DFT results

Q: What does DFT (LDA) give for ZnSiN2 in P-6m2?
A: The unit cell volume (Z = 1) is 44.41 Å³.

Task: estimate the DFT (PBEsol) result for LaIrSbO6 in P-31c.
Answer: unit cell volume (Z = 2) 249.4 Å³

Q: What does DFT (r2SCAN) give for Zr3SiC in Cmcm?
A: The unit cell volume (Z = 4) is 345.2 Å³.

Task: estimate the DFT (r2SCAN) result for Y3PBi2 in P-3m1.
Answer: volume of the unit cell 170.2 Å³ and number of formula units Z 1

Q: What does MACE-MPA-0 (machine-learned potential) give for NiPdTl12 in I4/mmm?
A: The cell volume (28 atoms) is 797.7 Å³ and the volume per atom is 28.49 Å³.

Task: estimate the DFT (r2SCAN) result for LaLu2Ga2 in Fmmm.
Answer: volume of the unit cell (20 atoms) 521.0 Å³

Task: estimate the DFT (r2SCAN) result for CdMo6Se8 in R-3.
Answer: cell volume V (hexagonal axes, Z = 3) 945.5 Å³

Q: What does MACE-MPA-0 (machine-learned potential) give for Ga3AlP3Sb in Amm2?
A: The volume of the conventional unit cell (16 atoms) is 365.6 Å³.

Q: What does rev-vdW-DF2 give for cubic Mg2Ge?
A: The conventional cell volume (Z = 4) is 260.0 Å³.

Q: What does DFT (r2SCAN) give for Ir3PtCu2 in P4mm?
A: The unit-cell volume (Z = 1) is 81.60 Å³ and the volume per atom is 13.60 Å³.

Q: What does r2SCAN+rVV10 give for P2S3 in P2/c?
A: The unit cell volume is 911.2 Å³, the number of formula units Z is 8 and the volume per atom is 22.78 Å³.

Q: What does DFT (PBEsol) give for irarsite (IrAsS) in P2_13?
A: The unit cell volume is 192.5 Å³, the number of formula units Z is 4 and the volume per atom is 16.04 Å³.